First-principles data

Calculations on Li3Ag5F8 in R-3m with r²SCAN yield a distance to the next valence band of 0.00 eV.